r²SCAN + spin-orbit coupling predicts that hole carriers in BaMgF4 [Cmcm, No. 63] (remark: The holes are so heavy that they may hop rather than move in bands, which the calculation assumes) has a highest power factor over relaxation time (300 K) of 16 ×10¹⁰ W/(m K² s), a highest power factor over relaxation time (600 K) of 20 ×10¹⁰ W/(m K² s) and a highest power factor over relaxation time (900 K) of 21 ×10¹⁰ W/(m K² s).
GGA-PBEsol predicts that TiN [P-62m, No. 189] (at the lattice parameters of TiO) has a lowest optical phonon at the zone centre (negative if imaginary) of 208.2 cm⁻¹.
r²SCAN+rVV10 with HSE06 band edges gives an As(i) center in K3Ag3As2 [R-3m, No. 166] (defect formation energy minimized over growth conditions) a formation energy with Fermi level at valence band top (charge +1) of 1.71 eV, a formation energy with Fermi level at valence band top (charge 0) of 1.89 eV, a formation energy with Fermi level at valence band top (charge -1) of 3.06 eV and a formation energy with Fermi level at valence band top (charge -2) of 5.50 eV.
PET-MAD-S 1.6 (machine-learned potential) predicts that a V(Sb)[0] center in Au2GeSb [R-3m, No. 166] (vs. pure elements, 28 atoms/cell) (remark: doubtful: the cell's symmetry or starting geometry may have kept it from a lower structure) has a formation energy of 0.18 eV.